First-principles data

[DFT-r2SCAN] Pu2ZnGa3 (P63/mmc) (remark: the magnetic order is undecided): site magnetic moment (max.) = 5.11 μ_B, saturation magnetization = 1.15 T, magnitude of the spin polarization at the Fermi level = 40 %, energy by which FM order is favored over the best competing order = 3 meV per magnetic atom
[r2SCAN+rVV10] hcp Gd (P63/mmc): site magnetic moment (max.) = 7.58 μ_B, saturation magnetization = 2.78 T, magnitude of the spin polarization at the Fermi level = 20 %, energy by which FM order is favored over the best competing order = 7 meV per magnetic atom; vs observed: ordered moment = 6.44 μB (single crystal, for Gd, local 4f moment by spin density integration, below saturation at unstated measurement temperature, excludes conduction electron polarization, polarized neutron diffraction), saturation magnetisation = 2.59 T
[DFT-r2SCAN] ScNi4Au (F-43m) (remark: the magnetic order is undecided): site magnetic moment (max.) = 0.38 μ_B, saturation magnetization = 0.19 T, magnitude of the spin polarization at the Fermi level = 61 %, energy by which FM order is favored over the best competing order = 2 meV per magnetic atom
[DFT-r2SCAN] Nb2Ni3Si (P4332): site magnetic moment (max.) = 0.53 μ_B, saturation magnetization = 0.42 T, magnitude of the spin polarization at the Fermi level = 11 %, energy by which FM order is favored over the best competing order = 31 meV per magnetic atom
[DFT-r2SCAN] Ni2MnS3 (Imm2): site magnetic moment (max.) = 3.78 μ_B, saturation magnetization = 0.11 T, magnitude of the spin polarization at the Fermi level = 98 %, energy by which FM order is favored over the best competing order = 25 meV per magnetic atom
[DFT-HSE06] NiSnTeO6 (P-31c) (remark: the magnetic order is undecided): site magnetic moment (max.) = 1.71 μ_B, saturation magnetization = 0.00 T, energy by which FM order is favored over the best competing order = 0.0 meV per magnetic atom
[r2SCAN+U+rVV10] SnV2O5 (C2/c): site magnetic moment (max.) = 1.49 μ_B, saturation magnetization = 0.11 T, energy by which FM order is favored over the best competing order = -8 meV per magnetic atom
[DFT-r2SCAN] Zr5Co4Ni (P4/mmm): site magnetic moment (max.) = 1.54 μ_B, saturation magnetization = 0.00 T, magnitude of the spin polarization at the Fermi level = 0.00 %, energy by which FM order is favored over the best competing order = -7 meV per magnetic atom
[DFT-r2SCAN] CoRuAl2 (P4/mmm) (remark: the magnetic order is undecided): site magnetic moment (max.) = 0.61 μ_B, saturation magnetization = 0.00 T, magnitude of the spin polarization at the Fermi level = 0.00 %, energy by which FM order is favored over the best competing order = -5 meV per magnetic atom
[DFT-r2SCAN] CoB (cobalt monoboride) (I41/amd) (remark: the magnetic order is undecided): site magnetic moment (max.) = 0.34 μ_B, saturation magnetization = 0.23 T, magnitude of the spin polarization at the Fermi level = 26 %, energy by which FM order is favored over the best competing order = 1.8 meV per magnetic atom
[DFT-r2SCAN] Ba2NiAs2 (Ccce): site magnetic moment (max.) = 0.18 μ_B, saturation magnetization = 0.00 T, magnitude of the spin polarization at the Fermi level = 0.00 %, energy by which FM order is favored over the best competing order = -6 meV per magnetic atom
[r2SCAN+rVV10] NaFeSe2 (R3): site magnetic moment (max.) = 3.51 μ_B, saturation magnetization = 0.00 T, energy by which FM order is favored over the best competing order = -372 meV per magnetic atom
[r2SCAN+rVV10] Au3IrOF4 (P1) (remark: the magnetic order is undecided): site magnetic moment (max.) = 0.53 μ_B, saturation magnetization = 0.03 T, magnitude of the spin polarization at the Fermi level = 18 %, energy by which FM order is favored over the best competing order = -22 meV per magnetic atom
[DFT-r2SCAN] Mn2Fe3Ga3 (C2/m): site magnetic moment (max.) = 3.33 μ_B, saturation magnetization = 0.30 T, magnitude of the spin polarization at the Fermi level = 20 %, energy by which FM order is favored over the best competing order = -14 meV per magnetic atom
[r2SCAN+U] LaCrO3 (lanthanum chromite) (Pnma): site magnetic moment (max.) = 2.37 μ_B, saturation magnetization = 0.00 T, energy by which FM order is favored over the best competing order = -63.2 meV per magnetic atom; vs observed: ordered moment = 2.45 μB (for Cr, 4.2 K)
[DFT-r2SCAN] RuSiO4 (P21): site magnetic moment (max.) = 1.05 μ_B, saturation magnetization = 0.00 T, magnitude of the spin polarization at the Fermi level = 0.00 %